{"formula": "tetragonal FeCaSi", "sg": "P4/nmm, no. 129", "xc": "r2SCAN", "Ca 3d partial density of states at the Fermi level per eV per Ca atom": 0.080, "Fe 3d partial density of states at the Fermi level per eV per Fe atom": 0.12, "Si 3p partial density of states at the Fermi level per eV per Si atom": 0.043}
{"formula": "cubic AlCu", "sg": "Pm-3m, no. 221", "xc": "r2SCAN", "Cu–Al nearest-neighbor distance [Å]": 2.56}
{"formula": "Ag3US4", "sg": "P2/c", "xc": "r2SCAN", "ΔE_f [eV per atom]": -0.8}
{"formula": "tetragonal Pt7ScBa2As3", "sg": "I-4m2, no. 119", "xc": "r2SCAN", "ħω_p (intraband, unscreened) [eV]": 2.44, "minimum unscreened plasma energy over polarizations [eV]": 1.67, "lowest volume plasmon energy E_p [eV]": 12.74, "plasmonic figure of merit −ε′/ε″ at 633 nm": 0.02, "solar energy absorption of an opaque layer [%]": 46, "luminous transmittance T_lum for a 10 nm thin film [%]": 32}
{"formula": "hexagonal zirconium(IV) sulfide", "sg": "P63mc, no. 186", "case": "(0001) biaxial strain, ε = -1.5%", "xc": "HSE06+D3", "lowest optical phonon frequency at Γ (imaginary shown as negative) [cm-1]": 16.13}
{"formula": "rhombohedral Ca2SSe", "sg": "R-3m, no. 166", "case": "(0001) biaxial strain, ε = +0.75%", "xc": "PET-OMAD-S (machine-learned potential)", "mean κ_lat (T = 300 K) [W/(m·K)]": 8.363, "lattice contribution to the thermal conductivity normal to the c axis at 300 K [W/(m·K)]": 8.180, "lattice contribution to the c-axis thermal conductivity at 300 K [W/(m·K)]": 8.729, "directionally averaged lattice thermal conductivity at 300 K without isotope scattering [W/(m·K)]": 8.749}
{"formula": "tetragonal AlGa2Hf", "sg": "P4/mmm, no. 123", "case": "(212) surface", "xc": "r2SCAN", "E_surf [J m⁻²]": 1.0}
{"formula": "CuMnO3", "sg": "P-1", "xc": "HSE06", "electronic part of the relative permittivity (ε_el)": 6.66, "index of refraction (n)": 2.58, "linear birefringence": 0.184, "below-bandgap Fresnel reflectance": 0.195, "electronic polarizability volume [Å³ per formula unit]": 7.56}
{"formula": "orthorhombic PtPdSrP", "sg": "Imm2, no. 44", "xc": "r2SCAN", "real part ε_1 of the complex permittivity for 633 nm light": 2.4, "imaginary part of the dielectric function at 633 nm": 11}
{"formula": "orthorhombic Ti3B4", "sg": "Immm, no. 71", "case": "(010) surface, 8.1 Å thick", "xc": "MS-B86bl", "N(E) within ~0.2 eV of E_F [states/eV per atom]": 0.593}
{"formula": "a-S63Ge22Te15", "xc": "r2SCAN", "remark": "a learned potential made the glass", "static relative permittivity": 7.706}
{"formula": "tetragonal AlGaIn2S4", "sg": "I-4, no. 82", "xc": "r2SCAN+rVV10", "CBM effective mass [m_0]": 0.40}